First-principles data

With RPA@r2SCAN, we obtain for SnAlPd in F-43m a formation energy referenced to the Fm-3m phases of PdAl2 and PdSn2 of -45.31 meV per atom.